Calculated properties

- CuAs2O6 in P-1: CAM-B3LYP maximum local spin moment 0.730 μ_B
- Zr2Se in Pnnm: r2SCAN electronic DOS at the Fermi energy 0.60 per eV per atom